First-principles data

tetragonal W3As4 (I4/mmm), on the lattice of W3Si4 by DFT (r2SCAN) => density of states N(E) averaged over approximately E_F ± 0.2 eV 0.437 states/eV per atom
trigonal TaSnSSe3 (P3m1) by hybrid DFT (HSE06) => density of states N(E) averaged over approximately E_F ± 0.2 eV 0.277 states/eV per atom
hexagonal TiGe2 (titanium digermanide) (P6222) by DFT (r2SCAN) => density of states N(E) averaged over approximately E_F ± 0.2 eV 0.431 states/eV per atom
tetragonal La2MgCd (P4/mmm) by PBEsol+SOC => density of states N(E) averaged over approximately E_F ± 0.2 eV 1.167 states/eV per atom, Fermi velocity averaged over the Fermi surface 2.723 10⁵ m/s
Cu2Zn4GeSi (P-6m2), on the lattice of Rh2Zn4GeSi by r2SCAN+D3(BJ) => density of states N(E) averaged over approximately E_F ± 0.2 eV 0.294 states/eV per atom
orthorhombic Ti3Nb2Ru3 (Cmmm) by v2-sregTM => density of states N(E) averaged over approximately E_F ± 0.2 eV 0.732 states/eV per atom
hexagonal MgSi5 (P-6m2) by r2SCAN+rVV10 => density of states N(E) averaged over approximately E_F ± 0.2 eV 0.368 states/eV per atom
SrAu2P (I-4m2), (100) surface, 6.5 Å film by BEEF-vdW => density of states N(E) averaged over approximately E_F ± 0.2 eV 0.514 states/eV per atom